Calculations on GeSn2Te2Se (space group C2, monoclinic) with PBEsol yield a unit cell volume (Z = 4) of 672.0 Å³ and a volume per atom of 28.00 Å³.

With r²SCAN, we obtain for Ni3Be2Si4 (space group Pnnm) a unit cell volume (Z = 2) of 218.9 Å³.

With WC, we obtain for CoPt2Cu (space group P4/mmm) a unit cell volume (Z = 1) of 53.00 Å³.

With r²SCAN, we obtain for ScMg2Rh4In (space group P4/mmm) a unit cell volume (Z = 1) of 124.5 Å³ and a volume per atom of 15.56 Å³.